La2TiO5 [Pnma, No. 62], electrons in the conduction band by HSE06 with spin–orbit coupling => Seebeck coefficient α for a doping density of 1e+18/cm³ at 300 K -655 uV/K, Seebeck coefficient α for a doping density of 1e+19/cm³ at 300 K -456 uV/K, Seebeck coefficient α for a doping density of 1e+20/cm³ at 300 K -260 uV/K
zinc-blende ZnSe [F-43m] by r2SCAN shifted to the HSE06 gap => direct optical absorption coefficient α at λ = 589 nm 0.00 per μm, ideal solar conversion efficiency of a 0.5 micron thick PV cell without phonon-assisted absorption 13.1 %
TiSb2 [I4/mcm] by r2SCAN meta-GGA => phonon energy ħω below which 50% of the resistivity ρ(77 K) arises 12 meV
Gd3InO [Pm-3m] by MACE-MPA-0 (machine-learned potential) => atomic volume 23.2 Å³ per atom